Simulation summary

We ran r²SCAN on HfTi2Pd2 (I4/mmm) and found that its C11 is 185 GPa, its C12 is 109 GPa, its C13 is 138 GPa, its C33 is 216 GPa, its C44 is 71.9 GPa and its C66 is 50.9 GPa.
When C34H20CaO8 (P-1) is calculated with r2SCAN+rVV10, the C45 is -4.1 GPa, the C46 is 6.6 GPa and the C56 is -1.3 GPa.
When monoclinic NiCoS4 (P21/c, #14) is calculated with r²SCAN, the C11 is 220 GPa, the C12 is 54.3 GPa, the C13 is 54.0 GPa, the C22 is 180 GPa, the C23 is 71.1 GPa and the C33 is 175 GPa.
When monoclinic Ca3Pt2Si4 (C2/m, #12) is calculated with r²SCAN, the C44 is 48.7 GPa, the C55 is 70.5 GPa, the C66 is 45.8 GPa, the C15 is -19.6 GPa, the C25 is -26.8 GPa and the C35 is -38.3 GPa.
We ran r²SCAN on Mg4Au3Ga (P4/mmm) and found that its C11 is 99.9 GPa, its C12 is 72.1 GPa, its C13 is 71.2 GPa, its C33 is 85.3 GPa, its C44 is 51.5 GPa and its C66 is 48.8 GPa.
We ran r²SCAN on CaNiGeH (P4/nmm) and found that its C11 is 127 GPa, its C12 is 26.0 GPa, its C13 is 40.6 GPa, its C33 is 69.5 GPa, its C44 is 45.5 GPa and its C66 is 28.1 GPa.
We ran r²SCAN on monoclinic SrZrGeO5 (C2/c, #15) and found that its C46 is 25.4 GPa.
When hexagonal Fe6Ge2B (P-62m, #189) is calculated with r²SCAN, the C11 is 286 GPa, the C12 is 132 GPa, the C13 is 136 GPa, the C33 is 256 GPa and the C44 is 110 GPa.
We ran r2SCAN+rVV10 on Tl2O (R-3m) and found that its C11 is 61.4 GPa, its C12 is 27.6 GPa, its C13 is 16.5 GPa, its C33 is 34.0 GPa, its C44 is 11.6 GPa and its C14 is 3.0 GPa.
When orthorhombic Cu3FeSe4 (Pmn21, #31) is calculated with r²SCAN, the C11 is 87.5 GPa, the C12 is 59.4 GPa, the C13 is 57.0 GPa, the C22 is 87.5 GPa, the C23 is 56.6 GPa and the C33 is 126 GPa.
We ran r²SCAN on orthorhombic SrPdCd2 (Cmcm, #63) and found that its C11 is 82.2 GPa, its C12 is 32.5 GPa, its C13 is 55.1 GPa, its C22 is 66.2 GPa, its C23 is 28.6 GPa and its C33 is 75.0 GPa.
We ran r²SCAN on monoclinic LaPtO3 (C2/m, #12) and found that its C44 is 105 GPa, its C55 is 28.6 GPa, its C66 is 22.1 GPa, its C15 is 12.9 GPa, its C25 is 2.6 GPa and its C35 is 38.0 GPa.